r2SCAN run on InAu₆Mn₂ [C2/m, no. 12] finished: cell volume V = 317.0 Å³, number of atoms in the cell = 18
r²SCAN+rVV10 run on ZrO₅C₂ [R3̄m, no. 166] finished: cell volume V (hexagonal axes) = 2366 Å³, number of atoms in the cell = 144
optB86b-vdW run on K₂B₄O₇ [P1̄, no. 2] finished: cell volume V (Z = 4) = 617.2 Å³
r²SCAN+rVV10 run on Y6MoO12 [R-3] finished: cell volume V (hexagonal axes, 57 atoms) = 761.5 Å³, volume per atom = 13.36 Å³